Simulation summary

1. mercury thallium antimonide HgTl2Sb [P4/nmm]: PET-OMat, quasi-harmonic to first order, at constant pressure, on a structure that the potential relaxed and DFT didn't constant-pressure heat capacity at 300 K from a machine-learning potential 104.0 J/(mol K)
2. eta-Hf3N2: PET-OMAD, quasi-harmonic to first order, at constant pressure (on a structure that the potential relaxed and DFT didn't) constant-pressure heat capacity at 300 K from a machine-learning potential 104.0 J/(mol K)
3. titanium nickel germanide TiNiGe [Pnma]: a learned potential, quasi-harmonic to first order, at constant pressure, on a structure that the potential relaxed and DFT didn't constant-pressure heat capacity at 300 K from a machine-learning potential 69.3 J/(mol K)
4. NaSr2Sn3 intermetallic [Cmcm]: PET-OMAD, quasi-harmonic to first order, at constant pressure, on a structure that the potential relaxed and DFT didn't constant-pressure heat capacity at 300 K from a machine-learning potential 151.2 J/(mol K)
5. TcLaPO [P4/nmm]: PET-MAD, quasi-harmonic to first order, at constant pressure (on a structure that the potential relaxed and DFT didn't) constant-pressure heat capacity at 300 K from a machine-learning potential 88.4 J/(mol K)
6. SbO5P [C2/c]: PET-OMAD, quasi-harmonic to first order, at constant pressure (on a structure that the potential relaxed and DFT didn't) constant-pressure heat capacity at 300 K from a machine-learning potential 116.9 J/(mol K)
7. zirconium rhodium hydride Zr5Rh3H [P6_3/mcm]: a learned potential, quasi-harmonic to first order, at constant pressure, on a structure that the potential relaxed and DFT didn't constant-pressure heat capacity at 300 K from a machine-learning potential 208.8 J/(mol K)
8. thorium molybdenum carbide Th2MoC2 [I4/mmm]: PET-OMat, quasi-harmonic to first order, at constant pressure (on a structure that the potential relaxed and DFT didn't) constant-pressure heat capacity at 300 K from a machine-learning potential 110.5 J/(mol K)
9. MoNi3Al4 intermetallic [Im-3m]: a learned potential, quasi-harmonic to first order, at constant pressure, on a structure that the potential relaxed and DFT didn't constant-pressure heat capacity at 300 K from a machine-learning potential 180.8 J/(mol K)
10. Ni3Ga3Si4 [Im-3m]: a learned potential, quasi-harmonic to first order, at constant pressure, on a structure that the potential relaxed and DFT didn't constant-pressure heat capacity at 300 K from a machine-learning potential 228 J/(mol K)
11. SnNb2O6 [C2/c]: a learned potential, quasi-harmonic to first order, at constant pressure, on a structure that the potential relaxed and DFT didn't constant-pressure heat capacity at 300 K from a machine-learning potential 173.7 J/(mol K)
12. Tm2Hg4CdZn [P4/mmm]: a learned potential, quasi-harmonic to first order, at constant pressure, on a structure that the potential relaxed and DFT didn't constant-pressure heat capacity at 300 K from a machine-learning potential 205.6 J/(mol K)
13. magnesium nickel oxide MgNi2O4 [P2/m]: PET-OMat, quasi-harmonic to first order, at constant pressure, on a structure that the potential relaxed and DFT didn't constant-pressure heat capacity at 300 K from a machine-learning potential 130.2 J/(mol K)
14. platinum aluminum niobium oxide Pt2AlNbO8 [Imm2]: a learned potential, quasi-harmonic to first order, at constant pressure, on a structure that the potential relaxed and DFT didn't constant-pressure heat capacity at 300 K from a machine-learning potential 209 J/(mol K)
15. magnesium tin fluoride MgSn2F6 [C2/c]: a learned potential, quasi-harmonic to first order, at constant pressure, on a structure that the potential relaxed and DFT didn't constant-pressure heat capacity at 300 K from a machine-learning potential 196.2 J/(mol K)
16. Li2MoZn7 intermetallic [Cmmm]: a learned potential, quasi-harmonic to first order, at constant pressure, on a structure that the potential relaxed and DFT didn't constant-pressure heat capacity at 300 K from a machine-learning potential 237 J/(mol K)